Calculated properties

ZnMn2GeO6 (No. 146) by r2SCAN+U → 50 K vibrational entropy 8 J/(mol K), 100 K vibrational entropy 36 J/(mol K), 200 K vibrational entropy 107 J/(mol K), 298 K vibrational entropy 174 J/(mol K), 600 K vibrational entropy 322 J/(mol K), 1000 K vibrational entropy 443 J/(mol K)
MnGa2S4 (No. 111) by DFT (r2SCAN) → 50 K vibrational entropy 19.6 J/(mol K), 100 K vibrational entropy 61.6 J/(mol K), 200 K vibrational entropy 140.0 J/(mol K), 298 K vibrational entropy 198.8 J/(mol K), 600 K vibrational entropy 313.6 J/(mol K), 1000 K vibrational entropy 401.1 J/(mol K)
MnSc2Se2S2 (Cm) by DFT (r2SCAN) → 50 K vibrational entropy 17.5 J/(mol K), 100 K vibrational entropy 66.5 J/(mol K), 200 K vibrational entropy 154.7 J/(mol K), 298 K vibrational entropy 217.0 J/(mol K), 600 K vibrational entropy 333.9 J/(mol K), 1000 K vibrational entropy 422.1 J/(mol K)
Ba2LaRuO6 (No. 148) by DFT (r2SCAN) → 50 K vibrational entropy 31 J/(mol K), 100 K vibrational entropy 90 J/(mol K), 200 K vibrational entropy 193 J/(mol K), 298 K vibrational entropy 271 J/(mol K), 600 K vibrational entropy 429 J/(mol K), 1000 K vibrational entropy 553 J/(mol K)
MgGaAlTe2Se2 (No. 5) by r2SCAN+rVV10 → 50 K vibrational entropy 39.2 J/(mol K), 100 K vibrational entropy 98.0 J/(mol K), 200 K vibrational entropy 189.0 J/(mol K), 298 K vibrational entropy 252.0 J/(mol K), 600 K vibrational entropy 369.6 J/(mol K), 1000 K vibrational entropy 457.8 J/(mol K)
chalcopyrite BeSiP2 by DFT (r2SCAN) → 50 K vibrational entropy 1.6 J/(mol K), 100 K vibrational entropy 11.2 J/(mol K), 200 K vibrational entropy 38.4 J/(mol K), 298 K vibrational entropy 64.4 J/(mol K), 600 K vibrational entropy 123.6 J/(mol K), 1000 K vibrational entropy 172.4 J/(mol K)
tetragonal ZrF4 by DFT (r2SCAN) → 50 K vibrational entropy 4.5 J/(mol K), 100 K vibrational entropy 22.5 J/(mol K), 200 K vibrational entropy 66.5 J/(mol K), 298 K vibrational entropy 104.0 J/(mol K), 600 K vibrational entropy 182.0 J/(mol K), 1000 K vibrational entropy 243.5 J/(mol K) [measured: ZrF4 (C2/c): standard entropy = 105 J/(mol K) (298 K)]
SrZr(BO3)2 (No. 148) by DFT (r2SCAN) → 50 K vibrational entropy 13 J/(mol K), 100 K vibrational entropy 47 J/(mol K), 200 K vibrational entropy 116 J/(mol K), 298 K vibrational entropy 174 J/(mol K), 600 K vibrational entropy 306 J/(mol K), 1000 K vibrational entropy 421 J/(mol K)